Calculated properties

r²SCAN+U gives La5Mo2O12 [P1] (at 600 K) an intragrain lattice thermal conductivity along a for a grain size of 100 nm of 1.9 W/mK, a lattice contribution to the thermal conductivity along b within one grain of size 100 nm of 2.2 W/mK and a lattice thermal conductivity along the c axis within a single 100 nm grain of 1.7 W/mK. DFT (r2SCAN) predicts that Ti8CrGe2 [Immm] has a Drude plasma energy ħΩ_p of 1.91 eV, an rms band velocity at the Fermi level of 2.00 ×10⁵ m/s, a product of electrical resistivity ρ and carrier mean free path λ of 29.7 ×10⁻¹⁶ Ω m², a smallest intraband plasma frequency of 1.40 eV, a largest principal value of ω_p of 2.15 eV and a product of bulk resistivity and mean free path (ρ_0λ) along the optimal axis of 24.6 ×10⁻¹⁶ Ω m². hybrid DFT (HSE06) predicts that LaCeMn2Sb2O2 [P4mm] has a computed energy gap of 1.15 eV. r²SCAN+rVV10 predicts that Si2Se [Cmcm] has a mean atoms-in-molecules (AIM) charge on Si of 0.53 e and a mean atoms-in-molecules (AIM) charge on Se of -1.05 e.